First-principles data

r2SCAN+rVV10 run on K3C4S [#156] finished: unit-cell volume (16 atoms) = 388.6 Å³
LDA run on CsTl3Cd2Ti2O8 [P-4] (remark: doubtful: it relaxed to a cell whose proportions differ from the given one's by over 8%) finished: unit-cell volume (16 atoms) = 279.6 Å³
PBE run on TaHfAlO6 [#102] finished: unit-cell volume = 203.6 Å³, number of atoms in the cell = 18
rev-vdW-DF2 run on Pb4SSeTe2 [Pm] finished: unit-cell volume = 254.3 Å³, number of atoms in the cell = 8
r2SCAN+rVV10 run on Ni2Ta3Si [#227] finished: unit-cell volume = 1362 Å³, number of formula units Z = 16, volume per atom = 14.19 Å³
PET-OMat-S (machine-learned potential) run on CSi3 [Fmm2] finished: unit-cell volume (Z = 4) = 250.2 Å³, volume per atom = 15.64 Å³
SevenNet-l3i5 (machine-learned potential) run on Zn3Ge3As4F4 [#44] (remark: doubtful: it relaxed to a cell whose proportions differ from the given one's by over 8%) finished: unit-cell volume = 575.2 Å³, number of formula units Z = 2
PBE run on AlGaIn4As2P4 [#8] finished: unit-cell volume (24 atoms) = 610.4 Å³, volume per atom = 25.43 Å³
r2SCAN run on Fe2ZnCu6Si3S12 [#82] finished: unit-cell volume = 854.4 Å³, number of atoms in the cell = 48
r2SCAN run on AgTbLa2 [#139] finished: unit-cell volume = 493.9 Å³, number of formula units Z = 4
r2SCANh run on Mg4TiN4 [Cmcm] finished: unit-cell volume (36 atoms) = 434.5 Å³
r2SCAN run on double perovskite ReCoBa2O6 finished: unit-cell volume = 524.8 Å³, number of atoms in the cell = 40
r2SCAN run on perovskite KMgF3 [Pm-3m] finished: unit-cell volume (Z = 1) = 63.10 Å³
HSE06 run on HgZnAg8Sr2 [#187] finished: unit-cell volume = 268.7 Å³, number of formula units Z = 1
PBE+U run on Ga8Cu4Eu [#69] finished: unit-cell volume (Z = 4) = 851.8 Å³
OFR2 run on ZnRb2F2I2 [#139] finished: unit-cell volume = 363.9 Å³, number of formula units Z = 2, volume per atom = 25.99 Å³
PET-MAD-S 1.6 (machine-learned potential) run on AlGaSb2 [#160] finished: unit-cell volume (hexagonal axes) = 350.9 Å³, number of formula units Z = 3
PBEsol+U run on calcium titanium trioxide [#148] finished: unit-cell volume (hexagonal axes) = 364.6 Å³, number of atoms in the cell = 30, volume per atom = 12.15 Å³
PBEsol run on Ni2ScSe3F [#187] finished: unit-cell volume (7 atoms) = 106.2 Å³
SevenNet-0+D3(BJ) (machine-learned potential) run on Ti2ZrHf2S10 [#12] finished: unit-cell volume = 602.0 Å³, number of atoms in the cell = 30
HSE06 run on Bi2AcLi3 [#164] finished: unit-cell volume = 154.1 Å³, number of atoms in the cell = 6
PET-MAD-S 1.6 (machine-learned potential) run on ZnCdMgSe3 [#44] finished: unit-cell volume (12 atoms) = 310.2 Å³
optPBE-vdW run on BiZrZn [#129] finished: unit-cell volume = 140.9 Å³, number of atoms in the cell = 6, volume per atom = 23.49 Å³
PET-MAD-S 1.6 (machine-learned potential) run on TiCu4S4 [#121] finished: unit-cell volume = 310.3 Å³, number of atoms in the cell = 18